First-principles data

formula, space group, functional, result
CaFCl, P63/mmc, SevenNet-0 (machine-learned potential), unit-cell volume (Z = 2) 110.5 Å³
Pb2Sn2HgTe5, Cm, BEEF-vdW, cell volume V 715.4 Å³; number of atoms in the cell 20
BaCu4S4, I4/m, r2SCAN+rVV10, unit cell volume (Z = 2) 334.3 Å³
Li3As4O12, P-1, r²SCAN, unit cell volume 371.3 Å³; number of atoms in the cell 38